Crystal & Symmetry & Method & Result \\
\hline
Hf1 Li1 S4 Y1 & Imma & r2SCAN meta-GGA & unit cell volume 644.0 Å³; number of atoms in the cell 28 \\
Ga1 Ni3 & I4/mmm & PET-OMat-S (machine-learned potential) & cell volume 91.29 Å³; number of atoms in the cell 8; volume per atom 11.41 Å³ \\
monoclinic digallium triselenide & - & PET-MAD-S 1.6 (machine-learned potential) & cell volume (Z = 4) 504.2 Å³ \\
CsCl-type LiAu & Pm-3m & AM05 & cell volume 28.82 Å³; number of atoms in the cell 2 \\
Ca1 Cd1 Cu4 Si2 Te8 & Amm2 & DFT (PBEsol) & cell volume (32 atoms) 898.3 Å³ \\
ordered In$_{0.25}$Al$_{0.75}$Sb & P$\bar{4}$3m & BEEF-vdW & unit cell volume (8 atoms) 256.4 Å³ \\
Al1 As1 In1 P1 & Pm & PET-OMAD-S (machine-learned potential) & unit cell volume 288.4 Å³; number of formula units Z 3 \\
Hg1 Li2 Se4 Si1 & Aem2 & HSE06 hybrid DFT & unit-cell volume (32 atoms) 781.5 Å³ \\
La2 Ni3 & Cmce & r²SCAN+rVV10 & volume of the conventional unit cell (Z = 4) 372.8 Å³; volume per atom 18.64 Å³ \\
Cu1 P2 Zr6 & P$\bar{6}$2m & HSE06 hybrid DFT & cell volume V (Z = 1) 169.2 Å³ \\
Ag2 Hg1 Pb1 Se3 Te1 & Cm & r²SCAN+rVV10 & unit cell volume (Z = 2) 474.1 Å³ \\
zirconium(IV) sulfide & Fd$\bar{3}$m & DFT (PBEsol) & cell volume V 1090 Å³; number of atoms in the cell 48 \\
half-Heusler TaIrSn & - & HSE06 hybrid DFT & volume of the unit cell 235.4 Å³; number of atoms in the cell 12 \\
Be1 F4 K1 Li1 & I$\bar{4}$ & r²SCAN+rVV10 & conventional cell volume 204.8 Å³; number of formula units Z 2; volume per atom 14.63 Å³ \\
Ge1 Li1 P1 Se1 & R3m & DFT (PBEsol) & cell volume V (hexagonal axes) 253.9 Å³; number of formula units Z 3; volume per atom 21.16 Å³ \\
B21 W5 & P6$_{3}$/m & DFT-LDA & volume of the unit cell 430.0 Å³; number of atoms in the cell 52 \\